Calculations on Mg2GaSbO6 (R3) (at 600 K) with r²SCAN yield a frequency at 50% cumulative lattice thermal conductivity for 100 nm grains of 101 cm-1 and a frequency at 90% cumulative lattice thermal conductivity for 100 nm grains of 213 cm-1. Calculations on melt-quenched amorphous As27Te73 with r²SCAN+D3 (remark: a learned potential made the glass) yield a formation energy per atom (ΔEf) of 0.115 eV/atom.